r²SCAN gives IrZrSr2O6 (space group P2_1/c) a mean Bader basin volume (Sr) of 16.1 Å³, a mean Bader basin volume (Zr) of 9.8 Å³, a mean Bader basin volume (Ir) of 11.8 Å³ and a mean Bader basin volume (O) of 12.8 Å³.
r2SCAN+U predicts that MgFe2P2O8 (space group P1) has a mean Bader basin volume (Mg) of 5.2 Å³, a mean Bader basin volume (Fe) of 10.7 Å³, a mean Bader basin volume (P) of 2.7 Å³ and a mean Bader basin volume (O) of 14.6 Å³.
r2SCAN+rVV10 gives ordered HfTa0.5Nb0.5S2Se2 (space group C2/m) a formation energy of -1.36 eV per atom.
r2SCAN+rVV10 gives PuCsHBr6 (space group P1) an electron mass (along c) of 9.2 m_e.